Simulation summary

Task: estimate the r²SCAN+U+rVV10 result for rhombohedral Co₃O₆Te (space group R3, No. 146).
Answer: unit cell volume (hexagonal axes, Z = 3) 321.0 Å³ and volume per atom 10.70 Å³

Q: What does HSE06+D3 give for monoclinic BrC₃N (space group P2₁/m, No. 11)?
A: The volume of the unit cell (10 atoms) is 204.5 Å³.

Task: estimate the PBE+D3 result for cubic GaLiMg₂ (space group Fm-3m, No. 225).
Answer: unit cell volume 290.9 Å³ and number of atoms in the cell 16

Task: estimate the r²SCAN+rVV10 result for tetragonal NaSbSr₂Te (space group P4/nmm, No. 129).
Answer: volume of the conventional unit cell (10 atoms) 339.8 Å³ and volume per atom 33.98 Å³

Task: estimate the r2SCAN meta-GGA result for trigonal CsF₂O₆Rb₂TlV₂ (space group P-3m1, No. 164).
Answer: cell volume V (14 atoms) 285.0 Å³

Task: estimate the HSE06 hybrid DFT result for tetragonal AuIr₂ (space group I4/mmm, No. 139).
Answer: volume of the unit cell 91.52 Å³, number of atoms in the cell 6 and volume per atom 15.25 Å³

Q: What does PET-OMAD-S+D3(BJ) (machine-learned potential) give for Li4HCl2Br (space group P2/m)?
A: The volume of the unit cell (Z = 1) is 121.4 Å³.

Task: estimate the r2SCAN meta-GGA result for Na2AgBiS4 (space group I-4).
Answer: unit-cell volume (Z = 2) 441.7 Å³

Task: estimate the BEEF-vdW result for AuCu3-type Ga₃Sc.
Answer: unit cell volume (Z = 1) 70.96 Å³ and volume per atom 17.74 Å³

Q: What does PET-OMat-S (machine-learned potential) give for monoclinic Cu₂Hf₃Si₄ (space group C2/m, No. 12)?
A: The conventional cell volume is 279.5 Å³ and the number of atoms in the cell is 18.

Q: What does r2SCAN meta-GGA give for orthorhombic Fe₄O₁₁Sr₄ (space group Pmm2, No. 25)?
A: The unit cell volume (19 atoms) is 230.3 Å³.

Task: estimate the r2SCAN meta-GGA result for Ta6NiRh (space group Pm-3).
Answer: unit cell volume (8 atoms) 132.8 Å³

Task: estimate the r2SCAN meta-GGA result for tetragonal Mg₄Ni₂Y (space group P4₂/mnm, No. 136).
Answer: unit-cell volume 267.7 Å³ and number of formula units Z 2

Q: What does r2SCAN meta-GGA give for tetragonal CMoNZr (space group P4mm, No. 99)?
A: The volume of the conventional unit cell (Z = 2) is 91.94 Å³.

Task: estimate the r2SCAN meta-GGA result for orthorhombic Al₃As₂N (space group Cmc2₁, No. 36).
Answer: unit cell volume (Z = 4) 422.4 Å³

Task: estimate the DFT (PBEsol) result for CuAl2-type In2Cu (space group I4/mcm).
Answer: unit cell volume 228.6 Å³, number of atoms in the cell 12 and volume per atom 19.05 Å³

Task: estimate the DFT (PBE) result for trigonal CHf₂N₂Zr (space group P-3m1, No. 164).
Answer: unit cell volume 72.99 Å³ and number of atoms in the cell 6

Q: What does r2SCAN meta-GGA give for CaYNiH5 (space group Imm2)?
A: The unit cell volume is 159.2 Å³ and the number of atoms in the cell is 16.

Task: estimate the r2SCAN meta-GGA result for hexagonal GdH₃O₃.
Answer: conventional cell volume 125.6 Å³, number of formula units Z 2 and volume per atom 8.970 Å³

Q: What does r²SCAN+rVV10 give for monoclinic Cs₂HfS₆Tm₂ (space group C2/m, No. 12)?
A: The volume of the conventional unit cell (Z = 2) is 630.3 Å³.

Q: What does r²SCAN+rVV10 give for ZnGa2S4 (space group P-42m)?
A: The volume of the conventional unit cell is 142.7 Å³, the number of formula units Z is 1 and the volume per atom is 20.39 Å³.

Task: estimate the r2SCAN meta-GGA result for Cs2Ba2TiNb2O10 (space group Amm2).
Answer: unit cell volume (68 atoms) 1065 Å³

Task: estimate the HSE06 hybrid DFT result for orthorhombic Br₂CdCl₂Li₂ (space group Cmmm, No. 65).
Answer: cell volume V 322.5 Å³, number of atoms in the cell 14 and volume per atom 23.04 Å³

Task: estimate the r2SCAN meta-GGA result for tetragonal SrHfO3 (space group I4/mcm).
Answer: unit cell volume (Z = 4) 273.6 Å³